formula & space group & functional & result \\
\hline
Ga$_{2}$AlPAs$_{2}$ & Imm2, #44 & HSE06@PBE & computed band gap 1.96 eV \\
ordered GeTe$_{0.5}$Se$_{0.5}$ & R$\bar{3}$m, #166 & r2SCAN shifted to the HSE06 gap & computed absorption edge offset above E$_{g}$ 0.02 eV; threshold energy for direct absorption of 10 per micrometer 0.95 eV; α at 589 nm (direct transitions only) 160 per μm; ideal PCE at 0.5 μm absorber thickness (direct transitions only) 16.1 % \\